Crystal; Symmetry; System; Method; Remark; Result
Ni3Pt2; I4/mmm; -; r²SCAN; -; compression modulus 230 GPa
monoclinic CoTi4Se8; C2/m; -; PBEsol; -; "calculated density 6.040 g/cm^3; average nearest-neighbour interatomic distance 2.461 Å; length of lattice vector a 11.57 Å; length of lattice vector b 6.977 Å; unit-cell parameter c 8.305 Å; interaxial angle β in the conventional cell 133.6 °"
rhombohedral CaBaTe2; R-3m; holes; HSE06 with spin–orbit coupling; -; "absolute Seebeck coefficient S(T = 600 K) at doping level N = 1e+18 cm⁻³ 540 μV K⁻¹; absolute Seebeck coefficient S(T = 600 K) at doping level N = 1e+19 cm⁻³ 345 μV K⁻¹; absolute Seebeck coefficient S(T = 600 K) at doping level N = 1e+20 cm⁻³ 170 μV K⁻¹; absolute Seebeck coefficient S(T = 600 K) at doping level N = 1e+21 cm⁻³ 55 μV K⁻¹"
rhombohedral CuIrBa2; R3m; Au replacing Cu, 1 of 7 replaced; rev-vdW-DF2; -; density of states within about 0.4 eV of the Fermi energy 0.703 states/eV per atom
hexagonal AlGaTi4O2; P-6m2; -; r²SCAN; -; V/N 13 A^3/atom
monoclinic C13H18O6; C2; -; r2SCAN+rVV10; -; V/N 8 A^3/atom
hexagonal TaInSe2; P-6m2; -; r²SCAN; -; "absorptive part of the interband relative permittivity at 0.5 eV 41; absorptive part of the interband relative permittivity at 0.75 eV 48; absorptive part of the interband relative permittivity at 1 eV 19; absorptive part of the interband relative permittivity at 1.25 eV 8.4; absorptive part of the interband relative permittivity at 1.5 eV 4.8; absorptive part of the interband relative permittivity at 2 eV 8.8"
tetragonal PdRhCaGe2; I-4m2; -; r²SCAN; -; enthalpy of formation -0.8 eV atom⁻¹
trigonal NbRbCsCl6; P-31c; -; r2SCAN+rVV10; -; total magnetic moment per atom 0.1 μB per atom
monoclinic PbCs4O4; P21/c; (001)-oriented surface, top layer 2 Cs, then O, from the bulk band edges; r2SCAN+rVV10; -; surface ionization potential (IP) 3.1 eV
cubic Cr4TaTi; F-43m; Nb replacing Ti, 1 of 4 replaced; WC; -; density of states within about 0.4 eV of the Fermi energy 0.868 states/eV per atom
tetragonal Ta4N5; I4/m; ε = -4.5% along [100], all other strain components zero; PBEsol; -; "density of states within about 0.2 eV of the Fermi energy 0.169 states/eV per atom; strain energy Es 49.70 meV per atom; uniaxial stress (tension positive) -34.07 GPa"
AgCoO2(10-10) (P63/mmc)/Ge(110) (Fd-3m) interface; -; -; r2SCAN+rVV10; -; "work of separation W_sep 1.29 J/m2; shortest nearest-neighbour distance across the interface 1.91 Å; interfacial dipole shift 0.0966 eV"
Pm-3m PrMg(110) on I41/amd HfSiO4(101); -; -; r2SCAN+rVV10 with HSE06 band edges; "this method failed a lab check: a barrier's change between two metals on one substrate; 4f levels left out"; "n-SBH 2.50 eV; p-SBH 4.79 eV"
Ca2ScCrO6; P21/c; -; r2SCAN+U; -; "effective valence band density of states (300 K) 9.5e+19 cm^-3; VB1–VB2 splitting in the spin channel of the VBM 0.19 eV; absolute energy difference between the majority- and minority-spin VBMs 0.68 eV"
SrGd2O4; Pnma; -; r²SCAN; -; "EFG tensor eigenvalue Vzz for Sr 2.37 ×10²¹ V/m²; EFG asymmetry (Sr) 0.05; absolute value of the nuclear quadrupole coupling constant of strontium 17.5 MHz; frequency of the uppermost Sr NQR line 2.91 MHz"